Calculated properties

r²SCAN gives Be2TeSe [I-42d] a volume of the conventional unit cell of 317.8 Å³ and a number of formula units Z of 4.